At the DFT-r2SCAN level, Rb4Pb9 (No. 11) shows a ⟨V_Bader⟩(Rb) of 34.6 Å³ and a ⟨V_Bader⟩(Pb) of 45.9 Å³.
At the DFT-r2SCAN level, Mg4Pt2Cu (No. 166) shows a ⟨V_Bader⟩(Mg) of 6.2 Å³, a ⟨V_Bader⟩(Pt) of 39.1 Å³ and a ⟨V_Bader⟩(Cu) of 18.0 Å³.
At the DFT-r2SCAN level, NdCoAl4 (No. 51) shows an energy below which phonons contribute half of the electrical resistivity at 77 K of 13 meV.
According to optPBE-vdW, zinc substituting for palladium (Zn(Pd)) in PdNi2Sn (No. 123) (1 in 8) (remark: doubtful: the average over energy may be far from the value at the Fermi level itself, and can even change the other way) has a density of states within about 0.4 eV of the Fermi energy of 0.482 states/eV per atom.